First-principles data

ZnPd5Ta in P4/mmm by DFT (r2SCAN) -> imaginary part of the dielectric constant due to interband transitions at 3 eV 28, imaginary part of the dielectric constant due to interband transitions at 5 eV 6.9
CrGaAg2F8 in Cmmm by r2SCAN+U -> opposite-spin valence band edge below the VBM 0.19 eV, CBM offset between the two spin channels 0.04 eV
ordered HfTe0.5Se1.5 in P-3m1 by r2SCAN+rVV10 -> electron DOS mass mde 0.34 mₑ, Nc at 300 K 5e+18 cm⁻³, energy separation to the next conduction band 0.21 eV, mh 0.27 mₑ, hole density-of-states effective mass 0.80 mₑ, effective density of states at the valence band edge at 300 K 1.8e+19 cm⁻³
Ta2V2C3 in R-3m, (10-17) surface by DFT (r2SCAN) -> WF 3.91 eV
β-Rb2CO3 in Pnma, (010) surface plane by DFT (r2SCAN) -> E_vac − E_VBM 3.92 eV
ZB GaAs, Cu-on-Ga substitution adjacent to a vacant As site (Cu_{Ga}–Va_{As}) by hybrid DFT (HSE06) (remark: the host may rearrange around Cu_Ga–v_As(-3)) -> metastable (2-/3-) CTL above the VBM 1.29 eV, metastable (2-/3-) CTL below the CBM 0.06 eV
LuYO4 in Cm by Boltzmann equation in r2SCAN -> proportion of the phonon thermal conductivity due to interband tunnelling at 300 K in r2SCAN 1.01 %, r2SCAN Boltzmann-transport lattice thermal conductivity anisotropy (highest/lowest direction) at 300 K 1.43, smallest principal value of the lattice thermal conductivity tensor at 300 K from the Boltzmann transport equation with r²SCAN 12.52 W/mK, mean relative phonon linewidth at 300 K (r2SCAN) 1.2 %, directionally averaged lattice thermal conductivity κL at 300 K from the r2SCAN phonon BTE 15.72 W/mK
Ti2V2Ru in I4/mmm by DFT (r2SCAN) -> modulus of rigidity 81.0 GPa, Young's modulus (Y) 205 GPa, Poisson's ratio ν 0.27, density ρ 6.70 g/cc, inverse volume compressibility 147 GPa, universal anisotropic index 0.09